1. Re₂TlKO₈ (No. 82): DFT (r2SCAN) density ρ 5.84 g cm⁻³, energy relative to the most stable decomposition products 1 meV per atom, atomization energy per atom 5.25 eV per atom
2. Sn₄Ni (No. 69): DFT (PBEsol) density ρ 7.629 g cm⁻³, nearest-neighbor distance averaged over all atoms 2.685 Å, unit cell dimension a 6.135 Å, b 6.209 Å, unit cell dimension c 12.19 Å, mean distance d_avg of the 8 nearest atoms from the Ni site 2.685 Å
3. Fe₂WB₃ (No. 63): DFT (r2SCAN) density ρ 10.02 g cm⁻³, atomization energy per atom 6.25 eV per atom, N(E_F) 0.326 per eV per atom
4. VSn₅Zn₅LiN₁₂ (No. 7): DFT (r2SCAN) density ρ 6.06 g cm⁻³, energy relative to the most stable decomposition products 16 meV per atom, atomization energy per atom 3.85 eV per atom
5. Sc₂Br₃ (No. 12): r2SCAN+rVV10 density ρ 3.94 g cm⁻³, energy relative to the most stable decomposition products -18 meV per atom, atomization energy per atom 4.20 eV per atom
6. a-Te₀.₇₃Si₀.₁₄Ga₀.₁₃: a learned potential density ρ 4.921 g cm⁻³, number of atoms per unit volume 27.921 atoms/nm³, average coordination number 2.656
7. cubic pyrochlore calcium pyrotantalate: DFT (r2SCAN) density ρ 6.48 g cm⁻³, energy relative to the most stable decomposition products 15 meV per atom, atomization energy per atom 6.95 eV per atom
8. Ag2CdSiS3Te (Pc): hybrid DFT (HSE06) density ρ 4.788 g cm⁻³, nearest-neighbor distance averaged over all atoms 2.327 Å, unit cell dimension a 6.676 Å, b 8.916 Å, unit cell dimension c 8.373 Å, lattice angle β of the conventional cell 126.2 °
9. PdTiO2 (I-4): r2SCAN+U density ρ 6.83 g cm⁻³, energy relative to the most stable decomposition products 411 meV per atom, N(E_F) 0.31 per eV per atom
10. Ga₃SiO₆ (No. 148): DFT (r2SCAN) density ρ 5.50 g cm⁻³, energy relative to the most stable decomposition products 332 meV per atom, atomization energy per atom 5.00 eV per atom, N(E_F) 0.14 per eV per atom
11. a-Si₀.₉₄P₀.₀₆O₂.₀₃: r2SCAN+rVV10 (remark: a learned potential made the glass) density ρ 2.245 g cm⁻³, E-modulus 64.312 GPa, average cation coordination 3.990, average bond length 1.618 Å, formation energy -2.906 eV per atom
12. Sn₄Na₃S₈ (No. 12): r2SCAN+rVV10 density ρ 3.89 g cm⁻³, energy relative to the most stable decomposition products 76 meV per atom, atomization energy per atom 3.56 eV per atom, N(E_F) 0.50 per eV per atom
13. Pt₆Co₅Fe (No. 71): DFT (r2SCAN) density ρ 15.6 g cm⁻³
14. Co₀.₆₅B₀.₃₅ metallic glass: DFT (r2SCAN) (remark: a learned potential made the glass) density ρ 7.928 g cm⁻³, average coordination number 11.86, average bond length 2.325 Å, formation energy -0.035 eV per atom
15. Zn₃Cu₂S₄ (No. 92): r2SCAN+rVV10 density ρ 4.69 g cm⁻³, energy relative to the most stable decomposition products 48 meV per atom, atomization energy per atom 3.52 eV per atom
16. Fe₀.₇₃Al₀.₁₈Ta₀.₀₉ metallic glass: DFT (r2SCAN) (remark: a learned potential made the glass) density ρ 7.948 g cm⁻³, average coordination number 12.525, average bond length 2.640 Å, formation energy 0.035 eV per atom
17. ZnFe₃Ge₂ (No. 191): DFT (PBEsol) density ρ 7.510 g cm⁻³, nearest-neighbor distance averaged over all atoms 2.436 Å, unit cell dimension a 4.964 Å, unit cell dimension c 3.918 Å, mean distance d_avg of the 6 nearest atoms from the Zn site 2.482 Å
18. W₄VGe (No. 139): DFT (r2SCAN) density ρ 14.95 g cm⁻³, atomization energy per atom 6.79 eV per atom, N(E_F) 0.519 per eV per atom
19. UBN (No. 63): DFT (r2SCAN) density ρ 12.22 g cm⁻³, energy relative to the most stable decomposition products -39 meV per atom, atomization energy per atom 6.70 eV per atom, N(E_F) 0.28 per eV per atom [experimental value: density 12.39 g/cm³ (orthorhombic, X-ray density from lattice parameters, X-ray diffraction)]
20. In₃CdLi₄ (No. 229): r2SCAN+rVV10 density ρ 5.47 g cm⁻³, energy relative to the most stable decomposition products 44 meV per atom, atomization energy per atom 2.28 eV per atom, N(E_F) 0.26 per eV per atom
21. Pb2SiSe4 (P21/c): r2SCAN+rVV10 density ρ 6.34 g cm⁻³, energy relative to the most stable decomposition products -16 meV per atom, atomization energy per atom 3.73 eV per atom
22. a-Al₀.₈Si₀.₂O₁.₆: r2SCAN+rVV10 (remark: a learned potential made the glass) density ρ 3.02 g cm⁻³
23. CdFe4V2O12 (R3m): r2SCAN+U density ρ 4.51 g cm⁻³, energy relative to the most stable decomposition products 67 meV per atom
24. Pd3BeZn2 (P4/mmm): DFT (PBEsol) density ρ 9.93 g cm⁻³, energy relative to the most stable decomposition products 3 meV per atom, N(E_F) 0.20 per eV per atom
25. NbKS₂ (No. 160): r2SCAN+rVV10 density ρ 4.10 g cm⁻³, energy relative to the most stable decomposition products -23 meV per atom, atomization energy per atom 4.89 eV per atom
26. amorphous Hf45Si28Mg18Ti9 oxide: r2SCAN+rVV10 (remark: a learned potential made the glass) density ρ 6.05 g cm⁻³
27. CoFeCuSrF₈ (No. 35): DFT (PBEsol) density ρ 4.334 g cm⁻³, nearest-neighbor distance averaged over all atoms 2.020 Å, unit cell dimension a 6.985 Å, b 7.255 Å, unit cell dimension c 6.319 Å, mean interatomic distance between cobalt and its 6 nearest neighbouring atoms 2.043 Å
28. MoBiCsSe₅ (No. 1): DFT (r2SCAN) density ρ 5.36 g cm⁻³, energy relative to the most stable decomposition products 47 meV per atom, atomization energy per atom 3.36 eV per atom
29. Pb₆PuCa (No. 225): DFT (r2SCAN) density ρ 10.87 g cm⁻³, energy relative to the most stable decomposition products 5 meV per atom, atomization energy per atom 3.15 eV per atom
30. Fe₅Si₂S (No. 139): DFT (r2SCAN) density ρ 5.92 g cm⁻³, energy relative to the most stable decomposition products 107 meV per atom, atomization energy per atom 4.66 eV per atom, N(E_F) 0.46 per eV per atom
31. a-Hf₀.₅₉La₀.₄₁O₁.₇₉: r2SCAN+rVV10 (remark: a learned potential made the glass) density ρ 8.03 g cm⁻³
32. Mn10RhPd33I2 (Amm2): DFT (r2SCAN) density ρ 10.07 g cm⁻³, energy relative to the most stable decomposition products 33 meV per atom, N(E_F) 0.82 per eV per atom